Simulation summary

At the r²SCAN level, NaZnAs [P4/nmm, #129] shows a volume of the unit cell of 121.0 Å³ and a number of atoms in the cell of 6. According to AM05, CuIn4Sb4S [R3m, #160] has a volume of the unit cell (hexagonal axes, Z = 3) of 941.6 Å³ and a volume per atom of 31.39 Å³. According to r²SCAN, Sr2HoRuO6 [P2_1/c, #14] has a volume of the unit cell (20 atoms) of 271.8 Å³ and a volume per atom of 13.59 Å³. At the DFT-LDA level, Au3VSe4 [P-43m, #215] shows a volume of the unit cell (8 atoms) of 204.6 Å³. At the PET-OMAD-S+D3(BJ) (machine-learned potential) level, SnCl4 [P2/c] shows a volume of the unit cell (10 atoms) of 251.2 Å³. According to r²SCAN, Li3Mn3Sn2 [Pn-3m, #224] has a volume of the unit cell (Z = 2) of 275.4 Å³. At the r²SCAN level, Ac7Rh5 [C2/m, #12] shows a volume of the unit cell (Z = 2) of 739.2 Å³ and a volume per atom of 30.80 Å³. At the r2SCAN+rVV10 level, antifluorite Li2Se [Fm-3m, #225] shows a volume of the unit cell of 211.9 Å³ and a number of formula units Z of 4.